DFT results

We ran r2SCAN on Pd6AuSn [P4/mmm, #123] and found that its nearest neighbours (Pd–Pd) is 2.78 Å, its nearest neighbours (Pd–Sn) is 2.78 Å and its nearest neighbours (Pd–Au) is 2.81 Å.

We ran OFR2 on TaIrRhZn [I-4m2, #119] (remark: doubtful: it includes the strain energy of another functional's geometry) and found that its energy of formation is -0.60 eV per atom.

When RbTl2VBr6 [R-3, #148] is calculated with HSE06, the calculated band gap is 2.50 eV.

We ran r²SCAN+rVV10 on K2ZnBr3Cl [P2_1/m, #11] and found that its density is 3.23 g/cm³.

When CB electrons in Ge3As2Se6 [R-3m, #166] is calculated with r²SCAN with spin–orbit coupling (remark: The undoped crystal's own electrons and holes change the coefficient by 10 μV/K or more up to 10¹⁹ per cm³ at 600 K and up to 10²⁰ at 900 K, and the second set's often at heavier doping and lower temperature too. Those values, of which some even have their sign reversed, hang on the gap, and on giving electrons and holes the same relaxation time. r2SCAN usually makes a gap too narrow. HSE06 gives these bands a gap of 0.54 eV), the Seebeck coefficient at 300 K (doping 1e+18 per cm³) is -509 μV/K, the Seebeck coefficient at 300 K (doping 1e+19 per cm³) is -314 μV/K, the Seebeck coefficient at 300 K (doping 1e+20 per cm³) is -120 μV/K and the Seebeck coefficient at 300 K (doping 1e+21 per cm³) is -51 μV/K.

When ScNb3Fe8 [R3m] is calculated with r2SCAN, the bulk modulus is 156 GPa.

When a Si_Sb center (next to 1 Au, 2 Pt and 1 Sb) in Pt3AuSb8 [R-3, #148] (1 in every 16 substituted) is calculated with MACE-MPA-0 (machine-learned potential), the substitution energy is 0.47 eV.

We ran r2SCAN on BaPd2Au [R-3m, #166] and found that its interband ε2 (3 eV) is 7.4 and its interband ε2 (5 eV) is 4.3.

When NaC2O2 [P2_1/c, #14] (temp. 300 K) is calculated with r2SCAN, the frequency below which heat is carried (50%) is 56 cm-1 and the frequency below which heat is carried (90%) is 141 cm-1.

When YLuZnIn [I4/mmm, #139] is calculated with SOGGA, the density of states within about 0.4 eV of the Fermi level is 0.624 states/eV per atom and the energy of mixing from Y2ZnIn and Lu2ZnIn in the P4/mmm structure is 0.175 meV/atom.

We ran r2SCAN on TbOs2Si2 [I4/mmm, #139] and found that its absorption of a small sphere in water (400 to 700 nm) is 18 μm²/μm³ and its absorption of a small sphere in water (700 to 1350 nm) is 8.6 μm²/μm³.

When Sc2Rh2Zn [Immm, #71] is calculated with r2SCAN, the interband ε2 (0.5 eV) is 36, the interband ε2 (0.75 eV) is 41, the interband ε2 (1 eV) is 36, the interband ε2 (1.25 eV) is 18, the interband ε2 (1.5 eV) is 13 and the interband ε2 (2 eV) is 16.